Computed values

When CoGa5 (space group I4/mcm) is calculated with r²SCAN, the formation energy is -0.11 eV/atom.

When CuGaZn2 (space group Pmm2) is calculated with OFR2, the formation energy is 0.01 eV/atom.

We ran r²SCAN on N3TaV2 (space group R32) and found that its formation energy is -1.33 eV/atom.

We ran r²SCAN on Au2NiZn2 (space group C2/m) and found that its formation energy is -0.13 eV/atom.

We ran HSE on PdSb2Zn (space group P-3m1) and found that its formation energy is -0.32 eV/atom.

When MnNiPd2 (space group P4/mmm) is calculated with PET-OMat-S (machine-learned potential) (remark: not the ground state), the formation energy is -0.09 eV/atom.

We ran HSE06+D3 on LaTe3 (space group Cmcm) and found that its formation energy is -1.28 eV/atom.

We ran r²SCAN on Br3CuLiNa (space group P21/m) and found that its formation energy is -1.27 eV/atom.

We ran r²SCAN+rVV10 on SmHIBr (space group R3m) and found that its formation energy is -1.60 eV/atom.

We ran r²SCAN+U on Cu2Mn2O7 (space group C2/c) and found that its formation energy is -1.09 eV/atom.

When orthorhombic GePd is calculated with r²SCAN+D4, the formation energy is -0.43 eV/atom.

When ordered Cd0.5Hg0.5Se (space group Fd-3m) is calculated with r²SCAN+SOC (remark: doubtful: it includes the strain energy of another functional's geometry), the formation energy is -0.37 eV/atom.

We ran HSE on Fe2MoTa4W (space group P4/mmm) ((1,1) superlattice) (remark: doubtful: it includes the strain energy of another functional's geometry) and found that its formation energy is 0.00 eV/atom.

We ran r²SCAN on PdSbY (space group P63mc) and found that its formation energy is -1.19 eV/atom.

We ran rev-vdW-DF2 on AsSe4Ti (space group P2/m) and found that its formation energy is -0.57 eV/atom.

When Ga2P2Sr (space group P63/mmc) is calculated with r²SCAN+D3(BJ) (remark: doubtful: it includes the strain energy of another functional's geometry), the formation energy is -0.80 eV/atom.

When AsP7 (space group R3) is calculated with HSE, the formation energy is 0.09 eV/atom.

When Cl2SeY2 (space group R-3m) is calculated with r²SCAN+D4, the formation energy is -2.23 eV/atom.

When Br6PbPuTl (space group P-31c) is calculated with r²SCAN+rVV10, the formation energy is -1.39 eV/atom.

We ran HSE on ordered Ta0.5Nb0.5Pd3 (space group Pmm2) ((1,1) superlattice) (remark: doubtful: it includes the strain energy of another functional's geometry) and found that its formation energy is -0.57 eV/atom.

When inverse Heusler CoFe2Si is calculated with r²SCAN, the formation energy is -0.33 eV/atom.

We ran r²SCAN+U on Fe2O4Sr (space group P21/c) and found that its formation energy is -2.16 eV/atom.

We ran r²SCAN on Sr3Pt2Ga4 (space group C2/m) and found that its formation energy is -0.78 eV/atom.

When K4AuBi (space group C2/c) is calculated with r²SCAN, the formation energy is -0.42 eV/atom.